Simulation summary

| crystal | space group | functional | result | experiment |
|---|---|---|---|---|
| Li2PbUCl8 | P-1 | r2SCAN+U shifted to the HSE06 gap | long-wavelength index of refraction 1.75; optical dielectric constant 3.06; RI at 589 nm 1.78; long-wavelength birefringence 0.078; optical anisotropy Δn (589 nm) 0.087; reciprocal dispersive power 31 | - |
| cesium iron copper hydride (Cs2FeCuH6) | P-3m1 | r2SCAN shifted to the HSE06 gap | long-wavelength index of refraction 1.98; optical dielectric constant 3.91; RI at 589 nm 2.12; long-wavelength birefringence 0.407; optical anisotropy Δn (589 nm) 0.624; optical absorption edge at 1 μm⁻¹ (direct transitions only) 2.79 eV | - |
| indium gallium fluoride (In2GaF5) | P4/mmm | r2SCAN shifted to the HSE06 gap | long-wavelength index of refraction 1.78; optical dielectric constant 3.18; RI at 589 nm 1.85; long-wavelength birefringence 0.028; optical anisotropy Δn (589 nm) 0.034; reciprocal dispersive power 16 | - |
| yttrium copper sulfide (YCuS2) | P2/m | r2SCAN shifted to the HSE06 gap | long-wavelength index of refraction 2.64; optical dielectric constant 6.98; RI at 589 nm 2.91; long-wavelength birefringence 0.090; optical anisotropy Δn (589 nm) 0.167; optical absorption edge at 1 μm⁻¹ (direct transitions only) 2.52 eV | - |
| UH4I5 | I4 | r2SCAN+rVV10 shifted to the HSE06 gap | long-wavelength index of refraction 2.11; optical dielectric constant 4.47; RI at 589 nm 2.47; long-wavelength birefringence 0.091; optical anisotropy Δn (589 nm) 0.508; optical absorption edge at 1 μm⁻¹ (direct transitions only) 1.63 eV | - |
| Cs3Ba(PO4)2 | C2/m | r2SCAN shifted to the HSE06 gap | long-wavelength index of refraction 2.89; optical dielectric constant 8.38; RI at 589 nm 1.83; long-wavelength birefringence 2.587; optical anisotropy Δn (589 nm) 0.338; optical absorption edge at 1 μm⁻¹ (direct transitions only) 0.46 eV | - |
| potassium lithium actinium arsenide (KLi2AcAs2) | P-3m1 | r2SCAN+rVV10 shifted to the HSE06 gap | long-wavelength index of refraction 2.81; optical dielectric constant 7.91; RI at 589 nm 3.96; long-wavelength birefringence 0.028; optical anisotropy Δn (589 nm) 0.275; optical absorption edge at 1 μm⁻¹ (direct transitions only) 1.96 eV | - |
| KClF | I4/mmm | r2SCAN shifted to the HSE06 gap | long-wavelength index of refraction 1.66; optical dielectric constant 2.74; RI at 589 nm 1.70; long-wavelength birefringence 0.549; optical anisotropy Δn (589 nm) 0.630; optical absorption edge at 1 μm⁻¹ (direct transitions only) 5.04 eV | - |
| Sr2ZnUO6 | P21/c | r2SCAN shifted to the HSE06 gap | long-wavelength index of refraction 2.01; optical dielectric constant 4.03; RI at 589 nm 2.05; long-wavelength birefringence 0.013; optical anisotropy Δn (589 nm) 0.014; reciprocal dispersive power 32 | - |
| triclinic neodymium borate | - | r2SCAN shifted to the HSE06 gap | long-wavelength index of refraction 1.81; optical dielectric constant 3.29; RI at 589 nm 1.83; long-wavelength birefringence 0.105; optical anisotropy Δn (589 nm) 0.109; reciprocal dispersive power 57 | NdBO3 (Pnma): refractive index = 1.903 (at 589 nm, greatest principal value) |
| Cs2ZrBr2F4 | I4/mmm | r2SCAN+rVV10 shifted to the HSE06 gap | long-wavelength index of refraction 1.66; optical dielectric constant 2.75; RI at 589 nm 1.68; long-wavelength birefringence 0.095; optical anisotropy Δn (589 nm) 0.109; reciprocal dispersive power 42 | - |
| Ba6Bi2AsP | P21/c | r2SCAN+rVV10 shifted to the HSE06 gap | long-wavelength index of refraction 2.87; optical dielectric constant 8.21; RI at 589 nm 3.98; long-wavelength birefringence 0.103; optical anisotropy Δn (589 nm) 0.353; optical absorption edge at 1 μm⁻¹ (direct transitions only) 1.37 eV | - |